Computed values

1. ordered Ga$_{0.4}$Al$_{0.6}$P$_{0.6}$Sb$_{0.4}$ in Imm2: PBEsol cell volume V (20 atoms) 468.2 Å³
2. SrAu3Ga2 in P6/mmm: r²SCAN cell volume V (6 atoms) 123.5 Å³
3. La$_{4}$NAsSb$_{2}$ in P2/m: LDA cell volume V 220.1 Å³, number of atoms in the cell 8
4. ordered Zr$_{0.5}$Ti$_{0.5}$FeIrGa in P$\bar{4}$m2: PET-OMat-S (machine-learned potential) cell volume V (8 atoms) 114.4 Å³
5. BrCl (bromine monochloride) in Cmcm: PET-OMAD-S+D3(BJ) (machine-learned potential) cell volume V 213.5 Å³, number of atoms in the cell 8
6. YPdAl$_{5}$ in P4/mmm: HISS+SOC cell volume V (7 atoms) 126.6 Å³, volume per atom 18.09 Å³
7. Ti4Cu3Ag3 in Amm2: r²SCAN (remark: not the ground state) cell volume V 309.3 Å³, number of formula units Z 2
8. WMoO$_{6}$ in P2$_{1}$/m: rVV10 cell volume V 206.0 Å³, number of formula units Z 2
9. CuCrTe2 in R-3m: PBEsol cell volume V (hexagonal axes) 312.7 Å³, number of atoms in the cell 12
10. Mo$_{2}$SnB in R3m: PBEsol cell volume V (hexagonal axes, Z = 3) 176.2 Å³
11. PtSi (platinum silicide) in F$\bar{4}$3m: LDA cell volume V 152.6 Å³, number of formula units Z 4
12. Bi$_{2}$GeTe$_{4}$ in R$\bar{3}$m: r²SCAN cell volume V (hexagonal axes, 21 atoms) 707.1 Å³
13. CuTh$_{2}$Te$_{6}$ in Pm: r²SCAN+rVV10 cell volume V (Z = 1) 280.8 Å³
14. Pt2Al in Pnma: PBEsol cell volume V 173.2 Å³, number of atoms in the cell 12
15. K$_{2}$Hg$_{3}$Te$_{4}$ in C222: HSEsol cell volume V 615.1 Å³, number of atoms in the cell 18
16. TiTa$_{2}$NbC$_{4}$ in R3m: PET-MAD-S 1.6 (machine-learned potential) cell volume V (hexagonal axes, Z = 3) 262.1 Å³